Computed values

1. ZrHfSiGe in Pm: PET-MAD-S 1.6 (machine-learned potential) volume of the unit cell (8 atoms) 142.7 Å³, volume per atom 17.84 Å³
2. SrAg4Sn in F-43m: GGA-PBEsol volume of the unit cell (24 atoms) 496.2 Å³
3. ScCuSeTe in R-3m: GAM cell volume V (hexagonal axes, 24 atoms) 628.1 Å³, volume per atom 26.17 Å³
4. Cu3Co3Te2O12 in R-3: r²SCAN+U unit cell volume (hexagonal axes) 1321 Å³, number of formula units Z 6
5. Mg2CdHgSe4 in I-4: PBEsol+D3 conventional cell volume 429.2 Å³, number of atoms in the cell 16, volume per atom 26.82 Å³
6. KYSSe in R3m: DFT-LDA cell volume (hexagonal axes) 306.8 Å³, number of atoms in the cell 12, volume per atom 25.57 Å³
7. ZnCdAl2As2O2 in P21: optPBE-vdW volume of the unit cell (16 atoms) 295.1 Å³
8. Rb3AlAs2 in Ibam: r²SCAN+rVV10 cell volume 805.4 Å³, number of atoms in the cell 24
9. ordered Cs0.5Rb0.5S in Imm2: r2SCAN meta-GGA unit cell volume 324.2 Å³, number of atoms in the cell 8
10. ordered Sn0.5Ge0.25Si0.25 in P3m1: r2SCAN meta-GGA unit-cell volume 111.8 Å³, number of atoms in the cell 4
11. MoN in P63/mmc: GGA-PBE conventional cell volume (8 atoms) 80.84 Å³
12. In2GaTe3 in C2/m: PET-OMat-S (machine-learned potential) unit cell volume 711.7 Å³, number of atoms in the cell 24
13. ScCr5 in C2/m: r2SCAN meta-GGA volume of the unit cell (12 atoms) 152.3 Å³
14. Nb8Rh in I4/mmm: PET-MAD-S 1.6 (machine-learned potential) conventional cell volume (Z = 2) 316.7 Å³, volume per atom 17.59 Å³
15. ZnCdTi4O10 in Amm2: GFN1-xTB (tight binding) volume of the unit cell (32 atoms) 416.6 Å³
16. KZr3O2N2 in R3m: r2SCAN meta-GGA cell volume V (hexagonal axes) 319.2 Å³, number of formula units Z 3
17. SnPb2CdS4 in P4/mmm: PET-MAD-S 1.6 (machine-learned potential) cell volume 198.2 Å³, number of atoms in the cell 8
18. Ca2VO3 in Immm: PET-OMat-S (machine-learned potential) conventional cell volume (12 atoms) 154.4 Å³, volume per atom 12.86 Å³
19. K2AgVS4 in Fddd: optB88-vdW unit cell volume (64 atoms) 1635 Å³
20. ZnGeO3 in R32: r2SCAN meta-GGA unit cell volume (hexagonal axes, 30 atoms) 293.1 Å³
21. TaRuRhTi in P4mm: r2SCAN meta-GGA volume of the unit cell (Z = 1) 60.46 Å³
22. TlSn2PTe2 in P-3m1: r²SCAN+rVV10 conventional cell volume (Z = 1) 170.9 Å³, volume per atom 28.48 Å³
23. La2Ni5B4 in C2/m: r2SCAN meta-GGA cell volume V (Z = 2) 277.9 Å³
24. La4NiRh3 in Pmm2: r2SCAN meta-GGA cell volume 187.7 Å³, number of atoms in the cell 8, volume per atom 23.46 Å³
25. diamond-cubic Ge: PET-MAD-S 1.6 (machine-learned potential) cell volume V (8 atoms) 184.0 Å³, volume per atom 23.00 Å³
26. C15 TiCo2 in Fd-3m: PET-OMat-S (machine-learned potential) cell volume 293.6 Å³, number of atoms in the cell 24, volume per atom 12.23 Å³
27. TiPd2Cu4 in C2/m: GGA-PBEsol cell volume V 180.1 Å³, number of formula units Z 2
28. Ni2Ti3O8 in C2/m: SevenNet-l3i5 (machine-learned potential) volume of the unit cell (Z = 2) 284.3 Å³
29. Rb4Pd2PoSe2S in Pmma: vdW-DF3-opt2 cell volume 598.4 Å³, number of formula units Z 2
30. GaAlSe2 in P-6m2: vdW-DF-C09 unit-cell volume 196.6 Å³, number of formula units Z 2, volume per atom 24.57 Å³
31. ScMoO2(OH)2 in Fdd2: r²SCAN+U volume of the unit cell (Z = 8) 605.4 Å³
32. YIn2Al in P4/mmm: optB88-vdW unit-cell volume 94.14 Å³, number of atoms in the cell 4